Calculated properties

- PdNi2 (P-3m1): PBEsol conventional cell volume (3 atoms) 36.00 Å³
- tetragonal Ag$_{2}$IBr (P4/nmm, #129): PET-OMat-S (machine-learned potential) unit cell volume 216.9 Å³, number of formula units Z 2
- trigonal MgSn$_{2}$Se$_{2}$Te (P3m1, #156): PET-OMAD-S (machine-learned potential) unit cell volume 156.9 Å³, number of formula units Z 1, volume per atom 26.14 Å³
- rhombohedral Ti$_{4}$MoC$_{5}$ (R$\bar{3}$m, #166): GFN1-xTB (tight binding) volume of the unit cell (hexagonal axes, 30 atoms) 297.9 Å³
- monoclinic TaO$_{2}$Cl (P2$_{1}$/c, #14): r2SCAN unit cell volume 275.7 Å³, number of atoms in the cell 16
- monoclinic ReTcBr$_{8}$ (P2, #3): r2SCAN+rVV10 cell volume 565.6 Å³, number of atoms in the cell 20
- Ca3OTe2 (P-3m1): HSE06 cell volume V (Z = 1) 151.7 Å³, volume per atom 25.28 Å³
- wurtzite InP (P6$_{3}$mc, #186): PET-OMAD-S (machine-learned potential) conventional cell volume (4 atoms) 101.7 Å³, volume per atom 25.42 Å³
- tetragonal ordered Sr$_{0.5}$Ca$_{0.5}$PdSi (P4mm, #99): PBEsol volume of the unit cell 126.8 Å³, number of atoms in the cell 6, volume per atom 21.13 Å³
- Rh6CoNiAl8 (I4/mmm): PBEsol unit cell volume 407.7 Å³, number of atoms in the cell 32
- B19 TiPd (Pmma): MACE-MPA-0 (machine-learned potential) cell volume V (4 atoms) 62.35 Å³, volume per atom 15.59 Å³
- Ti2ReN4 (P4/nmm): PBEsol conventional cell volume 142.7 Å³, number of atoms in the cell 14, volume per atom 10.19 Å³
- InCu2Sn (P-6m2): PBEsol unit cell volume 72.45 Å³, number of formula units Z 1
- orthorhombic MgYAl$_{4}$ (Immm, #71): PET-OMAD-S (machine-learned potential) unit-cell volume 233.4 Å³, number of atoms in the cell 12, volume per atom 19.45 Å³
- 2H-CuGaO2 (P63/mmc): LDA conventional cell volume 85.83 Å³, number of formula units Z 2, volume per atom 10.73 Å³
- In5GaAl2N8 (Cm): PBEsol unit cell volume 434.1 Å³, number of formula units Z 2
- HfTi2VO8 (P2/m): PBEsol cell volume V 128.3 Å³, number of atoms in the cell 12
- rhombohedral AgAuF$_{6}$ (R$\bar{3}$, #148): r2SCAN volume of the conventional unit cell (hexagonal axes) 405.4 Å³, number of atoms in the cell 24
- trigonal IrTe$_{2}$ (P$\bar{3}$m1, #164): PBEsol unit cell volume 71.55 Å³, number of atoms in the cell 3
- monoclinic Cd₅SSeTe₃ (Cm): PET-OMat-S (machine-learned potential) unit cell volume 654.8 Å³, number of formula units Z 2
- monoclinic Na$_{2}$HfGeO$_{5}$ (P2$_{1}$/c, #14): r2SCAN+rVV10 unit cell volume (Z = 8) 930.2 Å³
- trigonal CsGeSbI$_{6}$ (P312, #149): PET-OMAD-S (machine-learned potential) unit cell volume (Z = 1) 434.7 Å³, volume per atom 48.30 Å³
- orthorhombic BaSrI$_{3}$ (Cmc2$_{1}$, #36): r2SCAN+rVV10 unit cell volume (40 atoms) 1672 Å³, volume per atom 41.80 Å³
- rhombohedral AuSiP (R3m, #160): rev-vdW-DF2 cell volume V (hexagonal axes, Z = 3) 183.2 Å³
- orthorhombic CoMnS$_{2}$ (Pmc2$_{1}$, #26): r2SCAN+rVV10 cell volume V (16 atoms) 309.4 Å³, volume per atom 19.34 Å³
- hexagonal LaSiB (P$\bar{6}$m2, #187): r2SCAN unit cell volume 52.23 Å³, number of formula units Z 1
- trigonal Mg$_{2}$CdZn$_{3}$O$_{6}$ (P3m1, #156): PBEsol+D3 unit cell volume (12 atoms) 119.6 Å³
- MgLu2IrO6 (R-3): PBEsol volume of the conventional unit cell (hexagonal axes) 347.8 Å³, number of atoms in the cell 30
- monoclinic Sc$_{3}$SiS$_{2}$ (C2/m, #12): r2SCAN+rVV10 unit cell volume (Z = 4) 445.7 Å³
- rhombohedral SnBiSbTe$_{4}$ (R3m, #160): rev-vdW-DF2 cell volume V (hexagonal axes) 700.3 Å³, number of atoms in the cell 21, volume per atom 33.35 Å³
- tetragonal Cr$_{8}$N (P4$_{2}$/mnm, #136): r2SCAN volume of the conventional unit cell (18 atoms) 219.1 Å³
- NbV4Rh5 (P4/mmm): PBEsol unit cell volume 136.1 Å³, number of atoms in the cell 10